AgOsF6 (space group R-3)
functional: r2SCAN shifted to the HSE06 gap
n(0): 1.75
electronic contribution to the dielectric constant: 3.05
optical constant n at 589 nm: 1.83
optical anisotropy Δn in the long-wavelength limit: 0.053
optical birefringence at 589 nm: 0.077
Abbe number: 7.9

LiYbAlF6 (space group P-31c), holes
functional: HSE06 + spin-orbit coupling
remark: The holes are so heavy that they may hop rather than move in bands, which the calculation assumes
300 K Seebeck coefficient when doped to 1e+18 carriers per cubic centimeter: 931 uV/K
300 K Seebeck coefficient when doped to 1e+19 carriers per cubic centimeter: 732 uV/K
300 K Seebeck coefficient when doped to 1e+20 carriers per cubic centimeter: 534 uV/K

Tl5InO4 (space group C2/m)
functional: r2SCAN+rVV10 shifted to the HSE06 gap
n(0): 3.04
electronic contribution to the dielectric constant: 9.22
optical constant n at 589 nm: 3.30
optical anisotropy Δn in the long-wavelength limit: 0.341
optical birefringence at 589 nm: 0.181
direct optical absorption onset E_onset at 1 μm⁻¹: 1.29 eV

Y2Rh3Pt(10-11) (space group R-3m), outermost layer half a plane of Rh, subsurface Y
functional: DFT (r2SCAN)
E_vac − EF: 3.06 eV

Ba2PtCu (space group P2_1/m)
functional: DFT (PBEsol)
wavenumber of the lowest-lying optical phonon at the Brillouin zone centre (negative if imaginary): 37.89 cm-1

ZrZnPN (space group R-3m)
functional: DFT (r2SCAN)
ab-plane hole mass: 0.27 m_0
hole effective mass along the c axis: 0.91 m_0

BaRh4Si4 (space group I4/m)
functional: DFT (r2SCAN)
Ba 5d projected DOS at the Fermi level (states/eV per Ba atom): 0.34
Rh 4d projected DOS at the Fermi level (states/eV per Rh atom): 0.43
Si 3p projected DOS at the Fermi level (states/eV per Si atom): 0.21

Sr3GeO (space group Imma)
functional: HSE06 + spin-orbit coupling
undoped Seebeck coefficient at 300 K: 4 uV/K
undoped Seebeck coefficient at 600 K: 0 uV/K
undoped Seebeck coefficient at 900 K: 3 uV/K

Er2Ni2In (space group P4/mbm)
functional: DFT (r2SCAN)
intensity reflection coefficient at 450 nm: 53 %
intensity reflection coefficient at 550 nm: 57 %
intensity reflection coefficient at 633 nm: 57 %
intensity reflection coefficient at 650 nm: 57 %

YZr4O9 (space group P1)
functional: DFT (r2SCAN)
remark: the magnetic order is undecided
magnetic moment: 0.07 Bohr magnetons per atom

Zr3C2 (space group R-3m)
functional: DFT (r2SCAN)
Zr 4d projected DOS at the Fermi level (states/eV per Zr atom): 0.59
C 2p projected DOS at the Fermi level (states/eV per C atom): 0.067

CrTe2 (space group Pnnm)
functional: PBEsol+DMFT
remark: not the ground state
max. long-lived d moment (PM state): 2.627 μ_B
largest equal-time local magnetic moment of any d shell: 3.038 μ_B

CaCoNpO6 (space group P-31c)
functional: r2SCAN+U
calculated Eg^dir: 0.83 eV
calculated band gap in the presence of spin-orbit coupling: 0.59 eV
calculated minimum direct band gap with spin-orbit coupling: 0.59 eV

Na3NpTi2S6 (space group C2/m)
functional: DFT (r2SCAN)
avg. Bader vol. (Na): 9.1 Å^3
avg. Bader vol. (Np): 19.7 Å^3
avg. Bader vol. (Ti): 10.2 Å^3
avg. Bader vol. (S): 29.2 Å^3

Hf2N2S (space group P-3m1), temperature: 300
functional: Boltzmann equation in PET-MAD, on a structure that the potential relaxed and DFT didn't
relative coherence contribution to the lattice thermal conductivity at 300 K (BTE, machine-learned potential): 0.80 %
four-phonon scattering fraction for heat-carrying phonons at 300 K (BTE, MLIP): 4.8 %
Λ50 at 300 K (phonon BTE, MLIP): 29.2 nm
300 K lattice thermal conductivity (LTC) along a from the Peierls–Boltzmann equation using a machine-learned potential: 14.11 W m⁻¹ K⁻¹
b-axis lattice thermal conductivity at 300 K (machine-learned interatomic potential, phonon BTE): 14.11 W m⁻¹ K⁻¹
c-axis lattice thermal conductivity at 300 K from the Boltzmann transport equation with a machine-learned potential: 7.96 W m⁻¹ K⁻¹

Y3NiSn3 (space group C2/m)
functional: DFT (r2SCAN)
nearest-neighbour bond length d(Ni–Sn): 2.55 Å
Sn–Sn nearest-neighbor distance: 2.98 Å
nearest-neighbour bond length d(Y–Sn): 3.02 Å